Formula; Space group; Theory; Remark; Result
Al3CoSi2Y3; P-62m; DFT (PBEsol); -; unit-cell volume (9 atoms) 164.7 Å³
FeGeO3; Pmma; rVV10; doubtful: two programs disagree under rVV10; unit-cell volume (Z = 2) 120.2 Å³
GeSSe; P1; DFT (PBEsol); -; unit-cell volume (Z = 4) 301.3 Å³
Hf2N2Se; P-3m1; HSE06 hybrid DFT; -; "unit-cell volume 74.75 Å³; number of atoms in the cell 5"